1. KZrAsSe in R3m: DFT (r2SCAN) volume of the unit cell (hexagonal axes) 315.5 Å³, number of atoms in the cell 12
2. BHfMg5Nb5O21 in #9: r2SCANh volume of the unit cell 1704 Å³, number of formula units Z 4
3. C2GeSi3 in #31: DFT (r2SCAN) volume of the unit cell 153.9 Å³, number of formula units Z 2
4. calcium arsenate (Ca3(AsO4)2) in #12: DFT (r2SCAN) volume of the unit cell 352.0 Å³, number of atoms in the cell 26
5. Hf3S8Sn in #3: SOGGA11 volume of the unit cell 271.1 Å³, number of atoms in the cell 12
6. CuGd3O6 in #36: DFT (r2SCAN) volume of the unit cell (Z = 4) 551.2 Å³
7. Pb2Te3 in #15: DFT-PBEsol volume of the unit cell 660.5 Å³, number of formula units Z 4, volume per atom 33.03 Å³
8. Co7Mn5Si4 in #215: DFT-PBE volume of the unit cell (16 atoms) 178.2 Å³, volume per atom 11.14 Å³
9. Si2TaTi in #26: DFT (r2SCAN) volume of the unit cell 119.2 Å³, number of formula units Z 2
10. O8V3W in #65: PET-OMat-S (machine-learned potential) volume of the unit cell (24 atoms) 264.7 Å³
11. FeIr in P-6m2: DFT (r2SCAN) volume of the unit cell 26.48 Å³, number of atoms in the cell 2, volume per atom 13.24 Å³
12. Ni2B2O5 in P-1: PBE+U volume of the unit cell (Z = 2) 173.2 Å³
13. AuCa in #221: DFT (r2SCAN) volume of the unit cell (Z = 1) 46.88 Å³, volume per atom 23.44 Å³
14. AlBO8V2 in #5: DFT (r2SCAN) volume of the unit cell (24 atoms) 374.2 Å³
15. InPd5 in #25: DFT-PBEsol volume of the unit cell 186.2 Å³, number of formula units Z 2
16. BaPt4Zn in F-43m: DFT (r2SCAN) volume of the unit cell 459.4 Å³, number of atoms in the cell 24
17. Al4Cr3In4 in #8: DFT-PBEsol (remark: not the ground state) volume of the unit cell (22 atoms) 370.5 Å³, volume per atom 16.84 Å³
18. MoO12W3 in #8: PBE0 volume of the unit cell 444.7 Å³, number of formula units Z 2, volume per atom 13.90 Å³
19. Cs3FO4Te in #215: DFT (r2SCAN) volume of the unit cell 236.2 Å³, number of formula units Z 1
20. B4CSc3 in #12: DFT (r2SCAN) volume of the unit cell (64 atoms) 677.8 Å³, volume per atom 10.59 Å³
21. NiRuTiW in #99: PET-OMat-S (machine-learned potential) volume of the unit cell 57.25 Å³, number of atoms in the cell 4
22. CsHI2 in #140: hybrid DFT (HSE06) volume of the unit cell 704.5 Å³, number of atoms in the cell 16
23. alpha-molybdenum diboride: WC volume of the unit cell 25.98 Å³, number of formula units Z 1
24. Ni3Si2Zr in #191: AM05 (remark: doubtful) volume of the unit cell 76.23 Å³, number of atoms in the cell 6
25. MgHgZn2Te4 in Ama2: DFT (r2SCAN) volume of the unit cell 1008 Å³, number of formula units Z 4
26. TiNbPdAu in P4mm: DFT (r2SCAN) volume of the unit cell (Z = 1) 66.48 Å³
27. AlPt5Ti4 in #123: DFT-PBEsol volume of the unit cell 147.7 Å³, number of formula units Z 1
28. GeSi in #45: DFT-PBEsol volume of the unit cell (16 atoms) 308.3 Å³, volume per atom 19.27 Å³
29. Ba4BiFe5O13 in P63mc: DFT (r2SCAN) volume of the unit cell (46 atoms) 694.1 Å³, volume per atom 15.09 Å³
30. Ba2TaMoO6 in P63/mmc: DFT (r2SCAN) volume of the unit cell 560.0 Å³, number of formula units Z 4
31. CaMnSe2 in #166: DFT (r2SCAN) volume of the unit cell (hexagonal axes) 276.5 Å³, number of formula units Z 3
32. NaTlO in C2/m: DFT (r2SCAN) volume of the unit cell (Z = 4) 226.8 Å³